| formula | symmetry | theory | result |
|---|---|---|---|
| K$_{4}$HgAs$_{2}$ | R$\bar{3}$m | r2SCAN+rVV10 | cell volume V (hexagonal axes, 21 atoms) 780.8 Å³; volume per atom 37.18 Å³ |
| Cs$_{2}$ScI$_{5}$ | P4/mmm | DFT-HSE06 | unit-cell volume (8 atoms) 414.1 Å³; volume per atom 51.76 Å³ |